First-principles data

Compound & Symmetry & Case & Theory & Result \\
\hline
α-potassium bifluoride & No. 140 & hydrogen-site vacancy (VH) & HSE06 hybrid DFT & charge-state transition level (+1/0) referenced to the VBM 1.38 eV; charge-state transition level (+1/0) under the CBM 8.02 eV; charge-state transition level (0/-1) referenced to the VBM 3.62 eV; charge-state transition level (0/-1) under the CBM 5.78 eV \\
rhombohedral BaCuGaNi & No. 160 & - & r2SCAN meta-GGA & width of the hyperbolic frequency range 0.00 eV; average interband dielectric loss factor ε″ over the 800–2500 nm band 17 \\
tetragonal Ge$_{4}$Ir$_{3}$Y$_{2}$Zn & No. 115 & - & r2SCAN meta-GGA & average atomic basin volume of yttrium from Bader analysis 15.4 Å3; average atomic basin volume of iridium from Bader analysis 23.6 Å3; average atomic basin volume of zinc from Bader analysis 13.9 Å3; average atomic basin volume of germanium from Bader analysis 16.0 Å3 \\
monoclinic C$_{8}$H$_{3}$Cl$_{2}$FN$_{2}$ & No. 14 & - & r2SCAN meta-GGA & r2SCAN band gap without spin-orbit coupling 3.00 eV \\